With r²SCAN, we obtain for monoclinic Y₂LiSbO₆ (P2₁/c, #14) a unit cell volume of 236.4 Å³, a number of formula units Z of 2 and a volume per atom of 11.82 Å³. With r²SCAN, we obtain for B19 AuTi martensite (remark: doubtful) a unit cell volume of 67.42 Å³ and a number of atoms in the cell of 4. Calculations on Ti3VC2Ge2 (P3m1) with r2SCAN+rVV10 yield a unit cell volume (Z = 1) of 102.3 Å³. With PBEsol, we obtain for tetragonal Al₂AgTi (P4/mmm, #123) a unit cell volume (Z = 1) of 62.86 Å³ and a volume per atom of 15.72 Å³. With LDA, we obtain for trigonal PbSiTe₃ (P-31m, #162) a unit cell volume (10 atoms) of 303.1 Å³. Calculations on orthorhombic Sn₂Mn₂LaN (Cmmm, #65) with PBEsol yield a unit cell volume of 210.3 Å³, a number of atoms in the cell of 12 and a volume per atom of 17.52 Å³. With PET-MAD-S 1.6 (machine-learned potential), we obtain for MgSc₂Se₄ spinel a unit cell volume of 1396 Å³ and a number of atoms in the cell of 56. Calculations on trigonal ordered In₀.₂₅Al₀.₇₅Sb (P3m1, #156) with SevenNet-l3i5 (machine-learned potential) yield a unit cell volume of 253.9 Å³, a number of atoms in the cell of 8 and a volume per atom of 31.73 Å³.